Calculated properties

Task: estimate the DFT (r2SCAN) result for NaTi2O4 [Pnma].
Answer: formation energy -3.05 eV/atom